Formula; Space group; Method; Theoretical band gap of a free layer [eV]
rhombohedral scandium(I) chloride; No. 166; rev-vdW-DF2; 0.00